According to EAM (force field), Co3Pd (space group P-6m2, hexagonal) (remark: without LO-TO splitting) has a top zone-centre optical mode of 301 cm^-1. At the HSE06 level, Ti4O5 (space group I4/m, tetragonal) (remark: without LO-TO splitting) shows a top zone-centre optical mode of 624 cm^-1. According to HSE06, ScZrGe2As2 (space group P4mm, tetragonal) (remark: without LO-TO splitting) has a top zone-centre optical mode of 244 cm^-1. At the PBEsol level, NiAgIn4 (space group P4/mmm, tetragonal) (at p = 6 GPa) (remark: without LO-TO splitting) shows a top zone-centre optical mode of 219 cm^-1. At the r2SCAN level, germanium(IV) oxide (GeO2) (space group P21/c, monoclinic) (remark: without LO-TO splitting) shows a top zone-centre optical mode of 997 cm^-1. Experiment gives GeO2 (rutile, P42/mnm) a highest zone-centre phonon of 870 cm⁻¹ (B2g Raman). According to HSE06, ordered MgBe2S1.5Se1.5 (space group P3m1, trigonal) (remark: without LO-TO splitting) has a top zone-centre optical mode of 638 cm^-1. At the PBEsol level, HgCdSSe (space group P63mc) (remark: without LO-TO splitting) shows a top zone-centre optical mode of 273 cm^-1. According to PBEsol, Sr2CaSnTe4 (space group P2/m) (remark: without LO-TO splitting) has a top zone-centre optical mode of 180 cm^-1.